Simulation summary

Crystal; Symmetry; Method; Cell volume (Z = 1) [Å³]
TaZr3CN3; Pmm2; PBEsol; 92.95